Computed values

C2 Mo1 Si1 (P3m1)
functional: LDA
unit cell volume: 44.99 Å³
number of formula units Z: 1
volume per atom: 11.25 Å³

B6N5Sb (P-6m2)
functional: r²SCAN+D3(BJ)
unit cell volume (Z = 1): 139.4 Å³